Simulation summary

Task: estimate the DFT-r2SCAN result for Mg7Zn2Ga2 (C2/m).
Answer: spectral extent of optical hyperbolicity 0.00 eV and average interband dielectric loss factor ε″ over the 800–2500 nm band 79

Q: What does DFT-r2SCAN give for a neutral La-site vacancy (V_La) in hexagonal lanthanum oxysulphide (P-3m1) (La-rich limit)?
A: The unrelaxed defect formation energy is 14.07 eV and the change in net magnetic moment is 1 μB.

Q: What does DFT-r2SCAN give for Zr4Pd2O (Fd-3m)?
A: The zz component of the O electric-field-gradient tensor in its principal axis system is 0.61 ×10²¹ V/m², the (Vxx − Vyy)/Vzz at the O site is 0.00, the magnitude of e²qQ/h at the O site is 0.379 MHz and the highest zero-field quadrupole resonance frequency of the O nuclei is 0.114 MHz.

Task: estimate the r²SCAN+U+rVV10 result for MnBrCl2 (C2/m).
Answer: Néel temperature 25 K, mean-field ordering temperature 58 K, Curie-Weiss temperature θCW -37 K, spin-wave bandwidth 8.5 meV and maximum magnon propagation speed 3.2 km s⁻¹

Task: estimate the r²SCAN+rVV10 result for C7H9BrCuN (C2/c).
Answer: formation energy from the elements -0.1 eV per atom

Task: estimate the MS2 result for Rb4Al5In (Imm2) (+2% isotropic strain within the (001) plane).
Answer: computed minimum vertical band gap 0.585 eV

Task: estimate the MACE-MPA-0 (machine-learned potential) result for V2SbS (R3m).
Answer: C11 117.0 GPa, C12 60.12 GPa, C13 55.51 GPa, C33 158.6 GPa and C44 -14.21 GPa

Task: estimate the r²SCAN shifted to the HSE06 gap result for AgZrF6 (P-1).
Answer: direct absorption onset at α = 1 μm⁻¹ 2.99 eV, computed E_onset − Eg 0.04 eV, direct absorption onset at α = 10 μm⁻¹ 3.45 eV, α_dir(589 nm) 0.00 per μm and theoretical maximum power conversion efficiency of a 0.5 μm thick solar cell from direct absorption 2.8 %

Task: estimate the r²SCAN shifted to the HSE06 gap result for NaLiMgF4 (Imma).
Answer: RI (long-wavelength limit) 1.33, optical dielectric constant 1.77, 589 nm refractive index 1.34, zero-frequency electronic birefringence Δn(0) 0.003, Δn(589 nm) 0.003 and νd 110

Task: estimate the DFT-r2SCAN result for AgCuZnSiTe4 (I-4).
Answer: formation energy from the elements -0.2 eV per atom

Q: What does r²SCAN+rVV10 give for scandium sesquitelluride (P-31c)?
A: The average on-site IFC (Sc) is 100 N/m and the average on-site IFC (Te) is 91 N/m.

Q: What does DFT-r2SCAN give for a (011)-oriented surface of ZnMnHfS4 (Imma) (outermost layer half a plane of S, subsurface Zn)?
A: The work function φ is 4.7 eV.